Computed values

Within AM05, rhombohedral Zn$_{2}$Al$_{3}$InO$_{8}$ (space group R-3m, #166) (remark: doubtful: it includes the strain energy of another functional's geometry) is found to have an alloy formation enthalpy from the Fd-3m parent compounds ZnAl$_{2}$O$_{4}$ and ZnIn$_{2}$O$_{4}$ of 44.70 meV/atom.
Within r2SCAN+rVV10, spinel Y$_{2}$CdS$_{4}$ (space group Fd-3m, #227) is found to have an energy separation between the two highest valence bands of 0.00 eV.